orthorhombic In3IrCa in Pnma was studied in r²SCAN, where its d_NN(Ir–In) equals 2.65 Å and its d_NN(Ca–Ir) equals 3.20 Å.
orthorhombic VAcCeN4 in Cmcm was studied in r²SCAN, where its d_NN(V–N) equals 1.77 Å, its d_NN(Ce–N) equals 2.11 Å and its d_NN(Ac–N) equals 2.67 Å.
Within r2SCAN+U, monoclinic AmUSr2O6 in P21/c is found to have a d_NN(U–O) of 2.14 Å, a d_NN(Am–O) of 2.33 Å and a d_NN(Sr–O) of 2.50 Å.
Within r2SCAN+rVV10, triclinic C13H11NO5 in P-1 is found to have a d_NN(H–O) of 1.01 Å, a d_NN(H–N) of 1.04 Å, a d_NN(C–H) of 1.08 Å, a d_NN(C–O) of 1.22 Å, a shortest C–C bond length of 1.33 Å and a d_NN(C–N) of 1.33 Å.